Computed values

When monoclinic AlInSe2 (C2/m) is calculated with r2SCAN+rVV10, the heat of formation is -0.75 eV/atom.
When SrPb2MnCl8 (P2/m) is calculated with r2SCAN+U+rVV10, the DOS-weighted average of E − E_VBM over occupied Cl 3p states is -2.08 eV.
When RbAl(SeO4)2 (P-3) is calculated with HSE06 hybrid DFT, the theoretical energy gap is 5.86 eV.
When the TiTe2(0001)/BaS(100) interface is calculated with r2SCAN+rVV10, the closest atomic contact across the interface is 3.72 Å and the interface dipole is 0.773 eV.